DFT results

Calculations on indium phosphide with LDA yield a unit cell volume of 199.2 Å³ and a number of formula units Z of 4.